DFT results

BaSiCl6 (space group Fm-3m) / TASK (remark: doubtful) / orientationally averaged effective hole mass (harmonic average): 3.546 mₑ
chalcopyrite copper indium sulfide, +3% equibiaxial strain in (001), other strain components zero / HSEsol / computed band gap: 0.94 eV; vs measured: unstrained CuInS2 (chalcopyrite, I-42d): band gap = 1.53 eV (300 K)
Y3PdZn3Si2 (space group P-62m) / DFT (PBEsol) / formation energy from the elements: -0.74 eV atom⁻¹
Te2SeSO8 (space group Cm), +1% uniaxial strain parallel to [010] / TASK / orientationally averaged effective hole mass (harmonic average): 3.526 mₑ
Ca2NbPt4Ge3 (space group P-4m2) / r2SCAN meta-GGA / calcium 3d density of states at the Fermi energy per eV per calcium atom: 0.41 / niobium 4d density of states at the Fermi energy per eV per niobium atom: 1.68 / platinum 5d density of states at the Fermi energy per eV per platinum atom: 0.49 / germanium 4s density of states at the Fermi energy per eV per germanium atom: 0.042 / germanium 4p density of states at the Fermi energy per eV per germanium atom: 0.52
Sc4AgAlSi4 (space group P4/m) / r2SCAN meta-GGA / shear modulus G: 75 GPa / elastic modulus (E): 181 GPa
ScHfGa4 (space group F-43m) / HISS+SOC / electronic density of states near the Fermi level (within about 0.2 eV): 0.265 states/eV per atom
C16H12N4O2S (space group P-1) / r²SCAN+rVV10 / average Bader volume of C: 10.1 Å^3 / average Bader volume of H: 6.4 Å^3 / average Bader volume of O: 16.1 Å^3 / average Bader volume of N: 12.3 Å^3 / average Bader volume of S: 20.7 Å^3
Na6OCl4 (space group R-3c) / r2SCAN meta-GGA / formation energy from the elements: -1.85 eV atom⁻¹
K3TeCl (space group P21/m) / r²SCAN+rVV10 / electron effective mass m*: 0.42 mₑ
Ti2BiSb (space group Pbcm) / r2SCAN meta-GGA / density of states at the Fermi energy: 0.66 per eV per atom
Ta4Nb2C5 (space group C2/m) / r2SCAN meta-GGA / shear modulus G: 179 GPa / elastic modulus (E): 440 GPa / Poisson's ratio: 0.23 / ρ: 12.2 g cm⁻³ / bulk modulus under hydrostatic loading: 272 GPa / universal elastic anisotropy index: 0.16
Sn3S4 (space group C2/m) / r²SCAN+rVV10 / ρ: 4.75 g cm⁻³ / E_hull (compound itself excluded from the hull): 90 meV per atom / energy of cohesion: 3.68 eV atom⁻¹
Zn4MnTe5 (space group I-4) / r²SCAN+rVV10 / electric field gradient V_zz at Zn: -0.28 ×10²¹ V/m² / Zn quadrupolar asymmetry parameter η_Q: 0.62 / abs(C_Q) for Zn: 0.831 MHz / highest pure quadrupole resonance frequency of zinc: 0.234 MHz / electric field gradient V_zz at Mn: -0.127 ×10²¹ V/m² / Mn quadrupolar asymmetry parameter η_Q: 0.00
Zr3TiV4Ge4 (space group I4mm) / r2SCAN meta-GGA / formation energy from the elements: -0.71 eV atom⁻¹
CaPtP (space group Pmc21), holes / HSE06 + SOC / Seebeck coefficient (1e+18 cm⁻³ doping, 900 K): -26 μV/K / Seebeck coefficient (1e+19 cm⁻³ doping, 900 K): -17 μV/K / Seebeck coefficient (1e+20 cm⁻³ doping, 900 K): 58 μV/K / Seebeck coefficient (1e+21 cm⁻³ doping, 900 K): 59 μV/K
Li3VSe2Te2 (space group Cmm2), constrained to the Li3NbSe2Te2 lattice / LAK / computed band gap: 1.47 eV
Cs4KI5 (space group I4/mmm) / r2SCAN meta-GGA / r²SCAN energy gap without spin-orbit interaction: 4.49 eV
HfSeH2 (space group R3m), biaxial ε_∥ = -1.5%, (0001) plane / rev-vdW-DF2 / mean atomic volume: 11.5 A^3/atom
Cs2CrO3 (space group Cmce) / PBE+U / maximum site-projected spin moment: 1.920 μB
Ca2Cu3AgSb4 (space group P-4m2) / r2SCAN meta-GGA / real part of the dielectric constant at a wavelength of 633 nm: 14 / optical dielectric constant (imaginary part, 633 nm): 11
Nb2W3Si3C8 (space group P3m1), In substituting for Nb (site 1 of 2), 25% In / DFT (PBEsol) / electronic density of states near the Fermi level (within about 0.4 eV): 0.425 states/eV per atom
langasite-type lanthanum gallogermanate / r2SCAN meta-GGA / mean atomic volume: 12.9 A^3/atom
Ca2Rh4GeSb3 (space group P-4m2) / r2SCAN meta-GGA / reflectance at 450 nm: 40 % / reflectance at 550 nm: 47 % / reflectance at 633 nm: 58 % / reflectance at 650 nm: 59 %